{"formula": "Cd3Be2S4Se", "sg": "R3m", "xc": "DFT (PBEsol)", "cell volume V (hexagonal axes) [Å³]": 625.1, "number of atoms in the cell": 30, "volume per atom [Å³]": 20.84}
{"formula": "MnP-type NiSi", "xc": "DFT (PBE)", "cell volume V [Å³]": 98.02, "number of atoms in the cell": 8}
{"formula": "Ho2SiI2", "sg": "R-3m", "xc": "r2SCAN+rVV10", "cell volume V (hexagonal axes) [Å³]": 474.0, "number of atoms in the cell": 15, "volume per atom [Å³]": 31.60}
{"formula": "TaMo2N3", "sg": "P-31m", "xc": "DFT (r2SCAN)", "cell volume V [Å³]": 122.9, "number of atoms in the cell": 12}
{"formula": "In2Se3", "sg": "C2/m", "xc": "r2SCAN+rVV10", "cell volume V [Å³]": 571.2, "number of atoms in the cell": 20, "volume per atom [Å³]": 28.56}
{"formula": "Hf4CN", "sg": "I4_1md", "xc": "DFT (PBEsol)", "cell volume V (Z = 4) [Å³]": 372.5, "volume per atom [Å³]": 15.52}
{"formula": "YPaO4", "sg": "I4_1/amd", "xc": "DFT (r2SCAN)", "cell volume V (24 atoms) [Å³]": 308.9}
{"formula": "Mo2As3P", "sg": "Cm", "xc": "DFT (r2SCAN)", "cell volume V [Å³]": 195.8, "number of formula units Z": 2}
{"formula": "YScSi2O7", "sg": "C2", "xc": "MACE-MPA-0 (machine-learned potential)", "cell volume V (22 atoms) [Å³]": 275.8}
{"formula": "RhIr2", "sg": "Immm", "xc": "DFT (r2SCAN)", "cell volume V [Å³]": 84.12, "number of formula units Z": 2, "volume per atom [Å³]": 14.02}
{"formula": "Bi3In5O12", "sg": "Ia-3d", "xc": "DFT (r2SCAN)", "cell volume V [Å³]": 2322, "number of atoms in the cell": 160, "volume per atom [Å³]": 14.51}
{"formula": "AlBSb2", "sg": "R3m", "xc": "MACE-MPA-0 (machine-learned potential)", "cell volume V (hexagonal axes) [Å³]": 286.5, "number of formula units Z": 3}
{"formula": "ordered Ge0.125Sn0.875", "sg": "P-43m", "xc": "PET-OMat-S (machine-learned potential)", "cell volume V (8 atoms) [Å³]": 280.9, "volume per atom [Å³]": 35.11}
{"formula": "Mg2CuGaSe4", "sg": "Ama2", "xc": "PET-MAD-S 1.6 (machine-learned potential)", "cell volume V [Å³]": 771.8, "number of atoms in the cell": 32}
{"formula": "ZnSiO3", "sg": "R3c", "xc": "MACE-MPA-0+D3(BJ) (machine-learned potential)", "cell volume V (hexagonal axes) [Å³]": 256.6, "number of formula units Z": 6}
{"formula": "Li8Sr3Ca3CuP3N12", "sg": "P2_1", "xc": "hybrid DFT (HSE06)", "cell volume V (60 atoms) [Å³]": 741.0}
{"formula": "Rb2K3AuO2Te", "sg": "Pmm2", "xc": "SevenNet-0 (machine-learned potential)", "cell volume V [Å³]": 289.3, "number of atoms in the cell": 9}
{"formula": "Ti3NiPd2", "sg": "Cmmm", "xc": "DFT (r2SCAN)", "cell volume V (24 atoms) [Å³]": 354.0}
{"formula": "Sc3Cu4Ga2", "sg": "C2/m", "xc": "DFT (r2SCAN)", "cell volume V [Å³]": 289.1, "number of atoms in the cell": 18}
{"formula": "IrSn2", "sg": "P4_2/mnm", "xc": "HSE12", "cell volume V (Z = 2) [Å³]": 146.1}
{"formula": "Y2SSe2", "sg": "Immm", "xc": "PET-MAD-S 1.6+D3(BJ) (machine-learned potential)", "cell volume V [Å³]": 273.4, "number of formula units Z": 2}
{"formula": "alpha-Rh2O3", "xc": "PBE0", "cell volume V (hexagonal axes, 30 atoms) [Å³]": 312.3, "volume per atom [Å³]": 10.41}
{"formula": "LiSrBi", "sg": "P4/nmm", "xc": "DFT-LDA", "cell volume V (Z = 2) [Å³]": 164.3}
{"formula": "LiCaBi", "sg": "F-43m", "xc": "DFT (r2SCAN)", "cell volume V [Å³]": 376.6, "number of formula units Z": 4}